Formula & Space group & Theory & Result \\
\hline
CaBrCl & Pnma, no. 62 & r²SCAN+rVV10, an upper bound & energy gain from the polar distortion 0.0 meV per atom; polarisation reversal barrier 0.0 meV per atom \\
Mg$_{2}$GaNbO$_{6}$ & R3, no. 146 & r2SCAN meta-GGA & energy gain from the polar distortion 51.5 meV per atom \\
GaO(OH) & R3m, no. 160 & r2SCAN meta-GGA & energy gain from the polar distortion 15.0 meV per atom; polarisation reversal barrier 15.0 meV per atom \\
CdSnF$_{4}$ & Pc, no. 7 & r²SCAN+rVV10, an upper bound & energy gain from the polar distortion -2.5 meV per atom; polarisation reversal barrier 38.2 meV per atom \\
AlO(OH) & Pmn21 & r²SCAN+D4 & energy gain from the polar distortion 13.7 meV per atom; polarisation reversal barrier 13.7 meV per atom \\
Na$_{2}$Ca$_{2}$Br$_{3}$Cl$_{3}$ & R3, no. 146 & r²SCAN, an upper bound & energy gain from the polar distortion 36.2 meV per atom; polarisation reversal barrier 36.2 meV per atom \\
Ge2P2Se6 & Pc & r²SCAN+rVV10, an upper bound & energy gain from the polar distortion 8.0 meV per atom; polarisation reversal barrier 43.8 meV per atom \\
K$_{2}$Pb(OH)$_{6}$ & R-3, no. 148 & r²SCAN+rVV10 & energy gain from the polar distortion 0.0 meV per atom; polarisation reversal barrier 0.0 meV per atom \\
Mg$_{2}$ScNbO$_{6}$ & R3, no. 146 & r2SCAN meta-GGA & energy gain from the polar distortion 51.7 meV per atom \\
Cs$_{2}$TeS$_{2}$ & Cmc2$_{1}$, no. 36 & r²SCAN+rVV10 & energy gain from the polar distortion 80.2 meV per atom; polarisation reversal barrier 80.2 meV per atom \\
RbAlTiO$_{4}$ & C2, no. 5 & r²SCAN, an upper bound & energy gain from the polar distortion 8.3 meV per atom; polarisation reversal barrier 8.3 meV per atom \\
KHTeO$_{3}$ & P1, no. 1 & r²SCAN+rVV10, an upper bound & energy gain from the polar distortion -2.6 meV per atom \\